Calculated properties

formula, space group, case, theory, computed bandgap [eV], observed
B1 lithium bromide, -, structure from r2SCAN relaxation, an optimally tuned hybrid with spin-orbit coupling, 7.77, band gap = 7.9 eV
Zn47Cr15Zr2N64, Cm, -, HSE06, 1.99, -
Gd2CuGa3, No. 156, -, r2SCAN, 0.00, -
Y2Cu4SnGe3, No. 115, -, HSE06, 0.00, -
SrCF, No. 12, -4.5% (001) biaxial strain, PBEsol, 3.60, -
Sr2InSi, No. 5, -, HSE06, 0.00, -
AgCdF4, I4/mcm, -, HSE06, 3.12, -
monoclinic ScOF, P21/c, -, PBE0, 7.22, -
TiW3Si2, Fmm2, -, r2SCAN, 0.00, -
Heusler TiRu2Sn, No. 225, -, SOGGA, 0.00, -
PtPdCo3, No. 44, -, mBEEF, 0.00, -
C22H18Br4O4, No. 12, -, HSE06, 0.72, -